DFT results

r²SCAN run on V2Pd6Au (space group C2/m, no. 12) (remark: metallic, and in good metals electrons carry most of the heat) finished: Pugh's ratio B/G = 2.53, longitudinal sound velocity vL = 4.77 km s⁻¹, transverse wave speed cT = 2.43 km s⁻¹, average speed of sound = 2.72 km s⁻¹, Debye characteristic temperature = 329 K, minimal lattice thermal conductivity (k_min) = 0.88 W/m·K
r²SCAN+U run on TaV2O6 (space group Amm2, no. 38) finished: Pugh's ratio B/G = 1.94, longitudinal sound velocity vL = 7.43 km s⁻¹, transverse wave speed cT = 4.11 km s⁻¹, average speed of sound = 4.58 km s⁻¹, Debye characteristic temperature = 619 K, minimal lattice thermal conductivity (k_min) = 1.8 W/m·K
r²SCAN+U run on Cu2AlCrO4 (space group P-3m1, no. 164) finished: Pugh's ratio B/G = 2.48, longitudinal sound velocity vL = 7.14 km s⁻¹, transverse wave speed cT = 3.66 km s⁻¹, average speed of sound = 4.09 km s⁻¹, Debye characteristic temperature = 559 K, minimal lattice thermal conductivity (k_min) = 1.7 W/m·K
r²SCAN+rVV10 run on B3 AlSb finished: Pugh's ratio B/G = 1.78, longitudinal sound velocity vL = 4.87 km s⁻¹, transverse wave speed cT = 2.76 km s⁻¹, average speed of sound = 3.07 km s⁻¹, Debye characteristic temperature = 297 K, minimal lattice thermal conductivity (k_min) = 0.61 W/m·K; vs experimental value: longitudinal speed of sound 4.91 km/s, transverse speed of sound 2.84 km/s, Debye temperature 292 K (zincblende, 300 K)
r²SCAN+rVV10 run on Ti2SiAsTe2 (space group P-4m2, no. 115) (remark: metallic, and in good metals electrons carry most of the heat) finished: Pugh's ratio B/G = 1.47, longitudinal sound velocity vL = 4.09 km s⁻¹, transverse wave speed cT = 2.44 km s⁻¹, average speed of sound = 2.70 km s⁻¹, Debye characteristic temperature = 292 K, minimal lattice thermal conductivity (k_min) = 0.66 W/m·K
r²SCAN run on La2Pt6AlB (space group I4mm, no. 107) (remark: metallic, and in good metals electrons carry most of the heat) finished: Pugh's ratio B/G = 2.88, longitudinal sound velocity vL = 4.02 km s⁻¹, transverse wave speed cT = 1.96 km s⁻¹, average speed of sound = 2.20 km s⁻¹, Debye characteristic temperature = 249 K, minimal lattice thermal conductivity (k_min) = 0.64 W/m·K
r²SCAN run on V2Fe4Al3 (space group P-3m1) (remark: metallic, and in good metals electrons carry most of the heat) finished: Pugh's ratio B/G = 1.54, longitudinal sound velocity vL = 6.66 km s⁻¹, transverse wave speed cT = 3.93 km s⁻¹, average speed of sound = 4.36 km s⁻¹, Debye characteristic temperature = 561 K, minimal lattice thermal conductivity (k_min) = 1.5 W/m·K
r²SCAN+rVV10 run on C14H15BrN2O (space group P2_1, no. 4) finished: Pugh's ratio B/G = 2.06, longitudinal sound velocity vL = 3.29 km s⁻¹, transverse wave speed cT = 1.79 km s⁻¹, average speed of sound = 1.99 km s⁻¹, Debye characteristic temperature = 277 K, minimal lattice thermal conductivity (k_min) = 0.84 W/m·K
r²SCAN run on ZrRhB4 (space group Pbam, no. 55) (remark: metallic, and in good metals electrons carry most of the heat) finished: Pugh's ratio B/G = 1.83, longitudinal sound velocity vL = 8.08 km s⁻¹, transverse wave speed cT = 4.54 km s⁻¹, average speed of sound = 5.06 km s⁻¹, Debye characteristic temperature = 710 K, minimal lattice thermal conductivity (k_min) = 2.1 W/m·K
r²SCAN run on CdZnO2 (space group R3m, no. 160) finished: Pugh's ratio B/G = 5.07, longitudinal sound velocity vL = 4.93 km s⁻¹, transverse wave speed cT = 1.95 km s⁻¹, average speed of sound = 2.21 km s⁻¹, Debye characteristic temperature = 273 K, minimal lattice thermal conductivity (k_min) = 0.85 W/m·K
r²SCAN+rVV10 run on CsTbS2 (space group R-3m, no. 166) finished: Pugh's ratio B/G = 1.66, longitudinal sound velocity vL = 4.10 km s⁻¹, transverse wave speed cT = 2.37 km s⁻¹, average speed of sound = 2.63 km s⁻¹, Debye characteristic temperature = 256 K, minimal lattice thermal conductivity (k_min) = 0.52 W/m·K
r²SCAN+rVV10 run on Cs2Ag2ZrTe4 (space group C222, no. 21) finished: Pugh's ratio B/G = 1.77, longitudinal sound velocity vL = 2.68 km s⁻¹, transverse wave speed cT = 1.52 km s⁻¹, average speed of sound = 1.69 km s⁻¹, Debye characteristic temperature = 152 K, minimal lattice thermal conductivity (k_min) = 0.29 W/m·K